Simulation summary

According to DFT-r2SCAN, SrNi$_6$Si$_4$ (P$\bar{6}$m2) has an energy above hull (E$_{hull}$) of 61 meV per atom, a cohesive energy E$_c$ of 4.90 eV/atom, a density of states at the Fermi level of 0.45 per eV per atom, a band value of the electronic specific heat coefficient of 11.7 mJ/(mol K²) and a ρ of 6.46 g/cc.

At the DFT-r2SCAN level, Er$_2$Rh$_3$Si (R$\bar{3}$m) shows an energy above hull (E$_{hull}$) of 10 meV per atom, a density of states at the Fermi level of 0.49 per eV per atom, a band value of the electronic specific heat coefficient of 6.90 mJ/(mol K²) and a ρ of 11.05 g/cc.

According to DFT-r2SCAN, Fe5Ga (C2/m) has an energy above hull (E$_{hull}$) of 0.0 meV per atom, a cohesive energy E$_c$ of 4.45 eV/atom, a density of states at the Fermi level of 0.47 per eV per atom, a band value of the electronic specific heat coefficient of 6.66 mJ/(mol K²) and a ρ of 8.07 g/cc.

According to DFT-r2SCAN, CaGaAl (C2/m) has an energy above hull (E$_{hull}$) of 12 meV per atom, a cohesive energy E$_c$ of 3.31 eV/atom, a density of states at the Fermi level of 0.27 per eV per atom, a band value of the electronic specific heat coefficient of 1.92 mJ/(mol K²) and a ρ of 3.50 g/cc.

According to r2SCAN+U, Ag$_3$Cu$_4$F$_{12}$ (C2/m) has an energy above hull (E$_{hull}$) of 20 meV per atom, a density of states at the Fermi level of 0.57 per eV per atom, a band value of the electronic specific heat coefficient of 25.7 mJ/(mol K²) and a ρ of 5.41 g/cc.

Measurements on WC (P-6m2) find a cohesive energy of 376 kcal/mol, a Sommerfeld coefficient of 0.79 mJ/(mol K²), a density of 15.8 g/cm³ (hexagonal, X-ray density) and a formation enthalpy of -41 kJ/mol (simple hexagonal metal sublattice, 298 K). According to DFT-r2SCAN, hexagonal WC has an energy above hull (E$_{hull}$) of 0.0 meV per atom, a cohesive energy E$_c$ of 7.97 eV/atom, a density of states at the Fermi level of 0.14 per eV per atom, a band value of the electronic specific heat coefficient of 0.64 mJ/(mol K²), a ρ of 15.61 g/cc and a formation enthalpy with spin-orbit coupling of -0.154 eV/atom.

According to DFT-r2SCAN, Ca$_3$Ni$_4$As$_4$ (Immm) has an energy above hull (E$_{hull}$) of 1 meV per atom, a cohesive energy E$_c$ of 4.13 eV/atom, a density of states at the Fermi level of 0.53 per eV per atom, a band value of the electronic specific heat coefficient of 13.8 mJ/(mol K²) and a ρ of 5.59 g/cc.

Experimentally, NbSn2 (Fddd) has a density of 8.08 g/cm³. According to DFT-r2SCAN, NbSn$_2$ (P6$_2$22) has an energy above hull (E$_{hull}$) of 34 meV per atom, a cohesive energy E$_c$ of 4.40 eV/atom, a density of states at the Fermi level of 0.68 per eV per atom, a band value of the electronic specific heat coefficient of 4.80 mJ/(mol K²), a ρ of 8.83 g/cc and a formation enthalpy with spin-orbit coupling of -0.078 eV/atom.